Calculated properties

Compound  Space group  Functional  Result
rhombohedral Sc<sub>4</sub>Ni<sub>2</sub>RhCu  R-3m, #166  DFT-r2SCAN  Drude plasma frequency 4.98 eV; r.m.s. Fermi speed 5.19 ×10⁵ m/s; figure of merit ρ<sub>0λ</sub> 10.9 ×10⁻¹⁶ Ω m²; smallest intraband plasma frequency 4.90 eV; Drude plasma energy (maximum over directions) 5.01 eV; ρ × λ (best axis) 10.8 ×10⁻¹⁶ Ω m²
Li2MgSe2  P3m1  r2SCAN+rVV10  bulk elastic modulus 35 GPa